Computed values

At the r²SCAN level, hexagonal UCoSn (P-62m, #189) shows an imaginary dielectric function ε2 (interband only) at 0.5 eV of 37, an imaginary dielectric function ε2 (interband only) at 0.75 eV of 28, an imaginary dielectric function ε2 (interband only) at 1 eV of 22, an imaginary dielectric function ε2 (interband only) at 1.25 eV of 27, an imaginary dielectric function ε2 (interband only) at 1.5 eV of 29 and an imaginary dielectric function ε2 (interband only) at 2 eV of 27.